Within r²SCAN, CuAlSeS in Cc is found to have a specific heat at 300 K of 0.447 J/(g K).
wolframite-type magnesium wolframate was studied in r²SCAN, where its specific heat at 300 K equals 0.401 J/(g K).
CdI2-type stannic selenide was studied in r2SCAN+rVV10, where its specific heat at 300 K equals 0.261 J/(g K).
Within r²SCAN, hexagonal tungsten silicide in #180 is found to have a specific heat at 300 K of 0.270 J/(g K).
c-boron nitride was studied in r²SCAN, where its specific heat at 300 K equals 0.649 J/(g K).
Within r²SCAN, cubic ordered Ga0.875Al0.125P in #216 is found to have a specific heat at 300 K of 0.454 J/(g K).